Computed values

PBEsol run on SnZn₃SSe₃ (space group P3m1, No. 156) (remark: doubtful: the gap is so narrow that the bands may be inverted) finished: hole eff. mass (directional harmonic avg.) = 0.418 m₀
r2SCAN run on NbSbO₄ (space group Pna2₁, No. 33) finished: average frequency weighted by the Nb partial VDOS = 251 cm^-1, average frequency weighted by the Sb partial VDOS = 150 cm^-1, average frequency weighted by the O partial VDOS = 417 cm^-1
PBEsol run on Ca2AlGaAs2O2 (space group Cm) finished: calculated energy band gap = 1.58 eV
HSE06 + spin-orbit coupling run on Hf2ZrNiPd3As4 (space group Pm), electrons finished: absolute Seebeck coefficient S(T = 300 K) at doping level N = 1e+18 cm⁻³ = -8 uV/K, absolute Seebeck coefficient S(T = 300 K) at doping level N = 1e+19 cm⁻³ = -8 uV/K, absolute Seebeck coefficient S(T = 300 K) at doping level N = 1e+20 cm⁻³ = -10 uV/K, absolute Seebeck coefficient S(T = 300 K) at doping level N = 1e+21 cm⁻³ = -21 uV/K
r2SCAN run on La₂Au₃ZnSi₄ (space group P-4m2, No. 115) finished: D(EF) = 0.21 per eV per atom
r²SCAN+rVV10 run on LiPu3Cl8 (space group R-3m) finished: calculated band gap of the insulating spin channel = 5.14 eV
PET-OMat-S (machine-learned potential) run on Mg₂Ni₃In (space group R-3m, No. 166) finished: C44 = 45.57 GPa, νH = 0.307, longitudinal sound speed in the polycrystalline material = 5.111 km/s, shear sound speed (polycrystalline) = 2.698 km/s, elastic Debye temperature θD = 361.0 K
r²SCAN+rVV10 run on CuSe₂(010)/K₃Sb(10-11) interface finished: minimum interfacial distance = 2.57 Å, interfacial dipole shift = 2.78 eV
r2SCAN run on LiBC (space group P63/mmc) finished: enthalpy of formation = -0.45 eV per atom
PET-OMAD-S+D3(BJ) (machine-learned potential) run on ordered Cs₂Te₁.₅Se₁.₅ (space group P1, No. 1) finished: atomic volume = 35.0 Å³ per atom
r2SCAN run on thallium mononitrate-III (space group Pnma, No. 62), (100) slab, outermost layer O, subsurface O and NO₂ finished: energy of occupied surface states above the valence band maximum = 0.12 eV, energy of the lowest unoccupied surface state below the CBM = 0.13 eV, mean of the two principal surface stresses (tension positive) = 0.2 N/m
MACE-MPA-0 (machine-learned potential) run on MoNi₂P₂ (space group P-3m1, No. 164) finished: lowest optical-branch frequency at the BZ center (negative for an imaginary mode) = 118.5 cm^-1